Tl2U3TaO12 (P-1, #2)
functional: r2SCAN+U
calculated band-gap energy: 1.5 eV

RbSnVBr6 (P312)
functional: HSE06
calculated band-gap energy: 1.1 eV

GeSb3 (R-3m, #166)
functional: HSE06
calculated band-gap energy: 0.0 eV

BaMg2PdAl (P4/mmm, #123)
functional: r2SCAN
calculated band-gap energy: 0.0 eV

MgAl2B28 (Cm, #8)
functional: HSE06
calculated band-gap energy: 1.0 eV

Li2MoSiN4 (I-4, #82)
functional: HSE06
calculated band-gap energy: 3.1 eV

RbAlCl4 (Pnma, #62)
functional: HSE06
calculated band-gap energy: 6.9 eV

Na2Mn2PdO6 (C2/m, #12)
functional: r2SCAN+U
calculated band-gap energy: 1.2 eV

TiCu2Al (P2/m, #10)
functional: r2SCAN
calculated band-gap energy: 0.0 eV

NiMoF6 (R-3), +2.4% uniaxial strain along [0001], other dimensions held
functional: HSE06
calculated band-gap energy: 2.3 eV

PbY5Te4 (I4/m, #87)
functional: r2SCAN+rVV10
calculated band-gap energy: 0.0 eV

CoIn2 (Fddd, #70), under an applied pressure of 10 GPa
functional: HSE12s
calculated band-gap energy: 0.0 eV

RbKS (Pnma, #62)
functional: PBEsol
calculated band-gap energy: 2.3 eV

C12H16Cl2N2O (P-1, #2)
functional: HSE06
calculated band-gap energy: 3.4 eV

CuBe2GaTe4 (I-42m, #121)
functional: DD-r2SCANH with spin-orbit coupling
calculated band-gap energy: 1.5 eV

CdZnSeTe (R3m, #160)
functional: PBEsol0
calculated band-gap energy: 1.4 eV